DFT results

Y4ZrTiZn6 in C2/m was studied in r2SCAN meta-GGA, where its lowest optical-branch frequency at the BZ center (negative for an imaginary mode) equals 66.32 1/cm.

Within MACE-MPA-0 (machine-learned potential), GaAl3AsBi3 in P3m1 is found to have a lowest optical-branch frequency at the BZ center (negative for an imaginary mode) of 31.16 1/cm.

SbTe2 in C2/m (on the lattice of AsTe2) was studied in DFT (PBEsol), where its lowest optical-branch frequency at the BZ center (negative for an imaginary mode) equals 22.21 1/cm.

Within r2SCAN meta-GGA, Ag3V in Pm-3m (using the VPd3 cell parameters) is found to have a lowest optical-branch frequency at the BZ center (negative for an imaginary mode) of 153.9 1/cm.

Na7SbO6 in R3 was studied in DFT (PBEsol), where its lowest optical-branch frequency at the BZ center (negative for an imaginary mode) equals 71.94 1/cm, its average ε∞ equals 3.206, its directionally averaged long-wavelength refractive index equals 1.791 and its birefringence n∥ − n⊥ relative to the optic axis equals -0.003.

As measured, unstrained CdTe (F-43m) has a thermal conductivity of 0.06 W/(cm K) (300 K). Within r2SCAN meta-GGA, zinc-blende cadmium telluride (-1% (110) biaxial strain) is found to have a lowest optical-branch frequency at the BZ center (negative for an imaginary mode) of 138.2 1/cm, an average lattice thermal conductivity at room temperature of 6.184 W/m·K and an orientation-averaged phonon thermal conductivity at room temperature for isotopically pure material of 6.337 W/m·K.

wurtzite indium antimonide was studied in WC, where its lowest optical-branch frequency at the BZ center (negative for an imaginary mode) equals 26.89 1/cm.

Within DFT (PBEsol), Cu2Zn3Y in Cmmm is found to have a lowest optical-branch frequency at the BZ center (negative for an imaginary mode) of 66.15 1/cm.

AgCuGa2Te3S in Cm was studied in PET-MAD-S 1.6+D3(BJ) (machine-learned potential), where its lowest optical-branch frequency at the BZ center (negative for an imaginary mode) equals 46.64 1/cm.

GeSSe in P-3m1 (using the HfSSe cell parameters) was studied in optB88-vdW, where its lowest optical-branch frequency at the BZ center (negative for an imaginary mode) equals 20.49 1/cm.

Within DFT (PBEsol), BiIn4Sb2Se in I-42m is found to have a lowest optical-branch frequency at the BZ center (negative for an imaginary mode) of 29.50 1/cm.

Within HSE06 hybrid DFT, Al3AuP4 in P3m1 is found to have a lowest optical-branch frequency at the BZ center (negative for an imaginary mode) of 51.20 1/cm.